Mn<sub>3</sub>V<sub>4</sub>LiNa<sub>8</sub>H<sub>24</sub> (Pm-3m, no. 221)
functional: r2SCAN+rVV10
maximum on-site magnetic moment: 3.33 μ_B
J<sub>s</sub>: 0.57 T
absolute spin polarisation at the Fermi level: 100 %
E(lowest non-FM order) − E(FM): -80 meV per magnetic atom

Mo<sub>2</sub>IrO<sub>6</sub> (P4<sub>2</sub>/mnm, no. 136)
functional: SCAN
remark: the magnetic order is undecided
maximum on-site magnetic moment: 0.30 μ_B
J<sub>s</sub>: 0.12 T
absolute spin polarisation at the Fermi level: 98 %
E(lowest non-FM order) − E(FM): 4 meV per magnetic atom

RhFe<sub>2</sub>Ta (P4/mmm, no. 123)
functional: DFT-r2SCAN
remark: the magnetic order is undecided
maximum on-site magnetic moment: 3.03 μ_B
J<sub>s</sub>: 1.07 T
absolute spin polarisation at the Fermi level: 21 %
E(lowest non-FM order) − E(FM): 0.0 meV per magnetic atom

VGa<sub>2</sub>Fe<sub>2</sub>O<sub>8</sub> (Cm, no. 8)
functional: r2SCAN+U
maximum on-site magnetic moment: 3.95 μ_B
J<sub>s</sub>: 0.00 T
E(lowest non-FM order) − E(FM): -101 meV per magnetic atom

Ga<sub>2</sub>MnTi (I4/mmm, no. 139)
functional: DFT-r2SCAN
maximum on-site magnetic moment: 3.36 μ_B
J<sub>s</sub>: 0.00 T
absolute spin polarisation at the Fermi level: 0.00 %
E(lowest non-FM order) − E(FM): -123 meV per magnetic atom

Sc<sub>15</sub>RbO<sub>4</sub> (P-6m2, no. 187)
functional: DFT-r2SCAN
remark: the magnetic order is undecided
maximum on-site magnetic moment: 0.49 μ_B
J<sub>s</sub>: 0.23 T
absolute spin polarisation at the Fermi level: 7 %
E(lowest non-FM order) − E(FM): 0.0 meV per magnetic atom

D03 Fe3Ga (Fm-3m)
functional: DFT-r2SCAN
maximum on-site magnetic moment: 2.71 μ_B
J<sub>s</sub>: 1.84 T
absolute spin polarisation at the Fermi level: 72 %
E(lowest non-FM order) − E(FM): 113 meV per magnetic atom
experiment: ordered moment = 1.5 μB (for Fe, 298 K, site A)

Pd<sub>6</sub>MnZr (Fm-3m, no. 225)
functional: DFT-r2SCAN
maximum on-site magnetic moment: 4.26 μ_B
J<sub>s</sub>: 0.00 T
absolute spin polarisation at the Fermi level: 0.00 %
E(lowest non-FM order) − E(FM): -12 meV per magnetic atom

Li4Co4RuSi (P2/m)
functional: DFT-PBEsol
maximum on-site magnetic moment: 1.20 μ_B
J<sub>s</sub>: 0.49 T
absolute spin polarisation at the Fermi level: 60 %

NiAsO<sub>3</sub> (R3, no. 146)
functional: r2SCAN+U
maximum on-site magnetic moment: 1.70 μ_B
J<sub>s</sub>: 0.00 T
E(lowest non-FM order) − E(FM): -1 meV per magnetic atom

CrPdAl3 (P3m1)
functional: DFT-r2SCAN
remark: the magnetic order is undecided
maximum on-site magnetic moment: 3.20 μ_B
absolute spin polarisation at the Fermi level: 0.00 %

Ge<sub>2</sub>IrO<sub>6</sub> (P4<sub>2</sub>/mnm, no. 136)
functional: DFT-r2SCAN
remark: the magnetic order is undecided
maximum on-site magnetic moment: 0.46 μ_B
J<sub>s</sub>: 0.00 T
E(lowest non-FM order) − E(FM): -1 meV per magnetic atom

Sc<sub>15</sub>NiMg<sub>8</sub>O<sub>32</sub> (C2/m, no. 12)
functional: PBE0
remark: the magnetic order is undecided
maximum on-site magnetic moment: 0.90 μ_B
J<sub>s</sub>: 0.02 T

Ga<sub>6</sub>Mn<sub>2</sub>P (P2<sub>1</sub>2<sub>1</sub>2, no. 18)
functional: DFT-r2SCAN
maximum on-site magnetic moment: 2.69 μ_B
J<sub>s</sub>: 0.00 T
absolute spin polarisation at the Fermi level: 0.00 %

WNiSrBaO<sub>6</sub> (F-43m, no. 216)
functional: r2SCAN+U
maximum on-site magnetic moment: 1.72 μ_B
J<sub>s</sub>: 0.00 T
E(lowest non-FM order) − E(FM): -13 meV per magnetic atom

RhSc<sub>15</sub>C<sub>8</sub> (P3m1, no. 156)
functional: DFT-r2SCAN
maximum on-site magnetic moment: 0.11 μ_B
J<sub>s</sub>: 0.00 T
absolute spin polarisation at the Fermi level: 44 %
E(lowest non-FM order) − E(FM): 31 meV per magnetic atom